Simulation summary

[PBE] Nb3Mo3Al2 (Pmm2): cell volume V = 132.0 Å³, number of formula units Z = 1
[PET-OMat-S (machine-learned potential)] Sr3Ca3Sn10 (C2): conventional cell volume = 971.8 Å³, number of formula units Z = 2
[GAM] HfNbBN (R3m): unit cell volume (hexagonal axes, 12 atoms) = 142.6 Å³
[PET-OMAD-S (machine-learned potential)] Pd5Sn (Pmmn): cell volume V = 182.9 Å³, number of atoms in the cell = 12, volume per atom = 15.24 Å³
[PBEsol] Fe2Ni3Ge (P-3m1): unit-cell volume = 135.5 Å³, number of atoms in the cell = 12
[r2SCAN] Sc3Ni2In4 (P-6): conventional cell volume (9 atoms) = 172.7 Å³, volume per atom = 19.19 Å³
[PET-OMat-S+D3(BJ) (machine-learned potential)] oxygen (P4_2/mnm): cell volume V (4 atoms) = 78.16 Å³
[HSE06] MgCd4Se2Te3 (R3m): cell volume (hexagonal axes) = 971.8 Å³, number of formula units Z = 3
[r2SCAN] Ce2PdN2H2 (I4/mmm): unit-cell volume = 191.1 Å³, number of atoms in the cell = 14
[vdW-DF2] Sr2SnS3F2 (Pnma): conventional cell volume = 723.5 Å³, number of atoms in the cell = 32, volume per atom = 22.61 Å³
[PET-MAD-S 1.6 (machine-learned potential)] AgIn6Sn (P4/mmm) (remark: doubtful: it relaxed to a cell whose proportions differ from the given one's by over 8%): unit cell volume = 196.8 Å³, number of formula units Z = 1
[r2SCAN+U+rVV10] Ga2SnVO4 (P1): cell volume (80 atoms) = 1013 Å³, volume per atom = 12.66 Å³
[LDA] UGeTe (I4/mmm): cell volume = 272.7 Å³, number of formula units Z = 4
[r2SCAN+rVV10] Rb3AcTh2Te6 (C2/m): unit-cell volume (Z = 2) = 942.0 Å³, volume per atom = 39.25 Å³
[r2SCAN] thallium bismuth telluride (R-3m): conventional cell volume (hexagonal axes) = 428.2 Å³, number of formula units Z = 3
[PBEsol] L12 Fe3Ge: unit cell volume = 46.03 Å³, number of atoms in the cell = 4
[r2SCAN] TiNi5 (Cmmm): volume of the conventional unit cell (12 atoms) = 133.1 Å³
[r2SCAN] Pr2ScSi2 (P4/mbm): unit cell volume = 246.8 Å³, number of atoms in the cell = 10
[r2SCAN] NaAg3O4 (Pm-3n): unit cell volume (16 atoms) = 202.7 Å³, volume per atom = 12.67 Å³
[r2SCAN] Li2CdSiO4 (I-42m): unit-cell volume = 171.5 Å³, number of atoms in the cell = 16
[PBE+D3(BJ)] TaPtSe2Te2 (P2/m): unit cell volume = 147.0 Å³, number of formula units Z = 1
[HSE06] LaAgOS (P4/nmm): unit cell volume (Z = 2) = 150.7 Å³
[r2SCAN+rVV10] indium(I) chloride (P2_13): volume of the unit cell (8 atoms) = 234.1 Å³
[PBE] NbFe2As12 (C2/c): unit cell volume (Z = 4) = 1112 Å³